Computed values

Compound  Symmetry  Functional  Valence-band hole effective mass within the ab plane [m₀]  Hole effective mass along [001] [m₀]
AcO6PdTa  P-31c  r2SCAN  2.8  2.8